Compound & Symmetry & Functional & Logarithmic volume derivative of the magnetic moment & K [GPa] \\
\hline
CrCuAl2 & P4/mmm & DFT (r2SCAN) & 1.57 & 108 \\
Cu1 Ir1 Ni6 & P4/mmm & DFT (r2SCAN) & 0.98 & 222 \\
Co1 Sc4 Zn3 & P4/mmm & DFT (r2SCAN) & 1.25 & 85.4 \\
Au4 Fe1 & I4/mmm & DFT (r2SCAN) & 0.28 & 152 \\
B1 Ca1 Ru2 Zn2 & P4/mmm & DFT (r2SCAN) & 9.63 & 118 \\
Pt1 Zn5 Zr6 & Immm & DFT (r2SCAN) & 21.7 & 121 \\
Cr3 Nb4 Ru1 & Pmmm & DFT (r2SCAN) & 4.99 & 204 \\
Co1 Ir9 Ru2 & P4/mmm & DFT (r2SCAN) & 1.48 & 349 \\
Ba4 La1 O12 Sn3 & Im-3m & DFT (r2SCAN) & 0.33 & 133 \\
Co1 Pt1 W1 & Imm2 & DFT (r2SCAN) & 2.89 & 274 \\
Co5 Sb1 Y12 & Immm & DFT (r2SCAN) & 2.27 & 56.5 \\
Fe3 Mn1 Pd12 & P4/mmm & DFT (r2SCAN) & 0.14 & 181 \\
skutterudite EuPt4Ge12 & - & DFT (r2SCAN) & 0.03 & 114 \\
Fe1 Ge2 In3 La3 & P-62m & DFT (r2SCAN) & 0.67 & 66.5 \\
Sr2MgReO6 & I4/m & DFT (r2SCAN) & 0.07 & 146 \\
Fe3 Y1 & P6_3/mmc & DFT (r2SCAN) & 0.75 & 106 \\